Simulation summary

La 3d core electrons in LaY₃O₆ (lanthanum yttrium oxide) (Ia-3) (reference: fcc lanthanum, in space group 225) was studied in DFT-r2SCAN, where its initial state part of the shift equals -4.36 eV. V 2p core electrons in perovskite GdVO₃ (reference: vanadium, in space group 229) was studied in DFT-r2SCAN, where its initial state part of the shift equals 0.58 eV.